Sr3Ga3Ge2TaO14 (space group P321, trigonal); GW (G₀W₀@r²SCAN); calculated lowest direct bandgap 6.21 eV; Z factor at the valence band edge 0.77; quasi-particle pole strength at the conduction band bottom 0.84; calculated SOC-corrected band gap 6.16 eV; calculated minimum vertical band gap in the presence of SOC 6.21 eV
TlBa2O3Br (space group P4/nmm, tetragonal); HSE06 hybrid DFT; calculated lowest direct bandgap 2.18 eV; calculated SOC-corrected band gap 0.99 eV; calculated minimum vertical band gap in the presence of SOC 2.15 eV
LiFePO4 (space group Pnma); vdW-DF2; calculated lowest direct bandgap 0.65 eV
Ra2BiNbO6 (space group R-3, rhombohedral); HSE06 hybrid DFT; calculated lowest direct bandgap 3.36 eV; calculated SOC-corrected band gap 2.84 eV; calculated minimum vertical band gap in the presence of SOC 2.84 eV
CeB2O4Cl (space group P-1, triclinic); HSE06+D3; calculated lowest direct bandgap 4.58 eV; ρ_calc 4.16 g/cm^3; energy relative to the most stable decomposition products 24 meV per atom
SrCN2 (space group P63/mmc); HSE06 hybrid DFT; calculated lowest direct bandgap 4.36 eV; calculated SOC-corrected band gap 4.35 eV
BaCaMgP2 (space group P3m1, trigonal); HSE06 hybrid DFT; calculated lowest direct bandgap 2.31 eV; calculated SOC-corrected band gap 2.09 eV
C6H8ClCuN2 (space group C2/c, monoclinic); r²SCAN+rVV10; calculated lowest direct bandgap 1.49 eV
TmAgTe2 (space group P-421m); r²SCAN0 (remark: 4f levels left out); calculated lowest direct bandgap 2.26 eV
RbHoGeS3 (space group P2_1/m, monoclinic); HSE06 hybrid DFT (remark: 4f levels left out); calculated lowest direct bandgap 1.84 eV
K2MgBeP2 (space group Ibam, orthorhombic); HSE06 hybrid DFT; calculated lowest direct bandgap 2.46 eV
SrSO4 (space group I4_1/a, tetragonal); HSE06 hybrid DFT; calculated lowest direct bandgap 8.16 eV; calculated SOC-corrected band gap 7.97 eV